r2SCAN gives CoGaV3Se8 [R3m] (at 600 K) a single-grain lattice thermal conductivity κl (a axis, 100 nm grain) of 2.0 W/mK, an intragranular κ_lat along the b axis (grain size 100 nm) of 2.0 W/mK and a lattice thermal conductivity κL of an individual 100 nm crystallite along the c axis of 1.4 W/mK.

r2SCAN gives Bi on Ge's site in amorphous GeO2 (mean over sites, Fermi level at the valence band's top, against rhombohedral Bi and Ge) (remark: the same calculation in HSE06 failed its lab check; a learned potential made the glass) a formation energy for q = +1 of 2.08 eV, a formation energy for q = 0 of 3.22 eV, a formation energy for q = -1 of 4.92 eV and a formation energy for q = -2 of 10.35 eV.

r2SCAN with HSE06 band edges gives Co on Ca's site in CaSeO4 [I41/a] (remark: further charges may be stable) a (2-/3-) defect level above the top of the valence band of 5.54 eV.

r2SCAN predicts that Rh3Pt7 [C2/m] has a size of the spin moment per platinum atom with spin-orbit interaction included of 0.28 Bohr magnetons and a total spin magnetic moment with spin-orbit coupling of 3.74 μB per formula unit.

PBEsol predicts that BaBePH [#156] has a cell volume per atom of 16.7 Å^3/atom.

r2SCAN predicts that Ba₂SiN₂ [#64] has a mean on-site interatomic force constant (IFC) for Ba of 77 N/m, a mean on-site interatomic force constant (IFC) for Si of 299 N/m and a mean on-site interatomic force constant (IFC) for N of 166 N/m.

r2SCAN+rVV10 gives gallium selenide (0001) [P6̄m2] with a hexagonal hafnium (0001) overlayer (remark: this method failed a lab check: work of separation) an ideal work of separation of 1.78 J m⁻².

r2SCAN + SOC gives CaGeF₆ [#148] a VB spin splitting of 0.00 meV, a spin-splitting coefficient αVB of 0.00 eV Å, a magnitude of the conduction-band spin splitting of 0.00 meV and a spin-splitting coefficient α for conduction electrons of 0.00 eV Å.

HSE06 gives Zn₂Ta₂VO₈ [#15] a max. abs. magnetic moment per V atom (within atomic spheres) of 2.21 Bohr magnetons.

HISS gives the (100) surface of Al3AsSb2 [I-4m2] (8.5 Å film) (remark: doubtful: it includes the strain energy of another functional's geometry) a surface energy of 0.71 J m⁻².

r2SCAN + SOC predicts that holes in BaSn2 [P-3m1] (remark: The undoped crystal's own electrons and holes change the coefficient by 10 μV/K or more up to 10¹⁹ per cm³ at 300 K, up to 10²⁰ at 600 K and up to 10²⁰ at 900 K, and the second set's often at heavier doping and lower temperature too. Those values, of which some even have their sign reversed, hang on the overlap, and on giving electrons and holes the same relaxation time. r2SCAN can close a real gap. HSE06 gives these bands no gap) has a maximum S²σ/τ at 300 K of 9.5 ×10¹⁰ W/(m K² s), a maximum S²σ/τ at 600 K of 14 ×10¹⁰ W/(m K² s) and a maximum S²σ/τ at 900 K of 21 ×10¹⁰ W/(m K² s).

r2SCAN+rVV10 gives K₃LaTh₂Te₆ [#12] a plasma frequency of 2.15 eV, a root mean square (RMS) electron velocity on the Fermi surface of 3.34 ×10⁵ m/s, a ρ0λ product of 36.5 ×10⁻¹⁶ Ω m², an ωp,min of 1.21 eV, a max. plasma freq. of 2.51 eV and a resistivity–mean free path product along the best axis of 26.9 ×10⁻¹⁶ Ω m².

r2SCAN+rVV10 predicts that C₁₂H₈O₄Pb [#15] has a bulk modulus B of 22 GPa.

r2SCAN gives RbAuF₆ [#148] a mean vibrational wavenumber of the Rb sublattice of 74 cm⁻¹, a mean vibrational wavenumber of the Au sublattice of 191 cm⁻¹ and a mean vibrational wavenumber of the F sublattice of 315 cm⁻¹.

r2SCAN predicts that the (011̄2) face of Nb₆Co₇ μ phase (Nb₂Co₂-terminated, with Co beneath) has an electron work function of 4.19 eV.

PET-OMat-S (machine-learned potential) predicts that TiAg₂ [#129] (remark: without LO-TO splitting) has a top zone-centre optical mode of 288 cm⁻¹.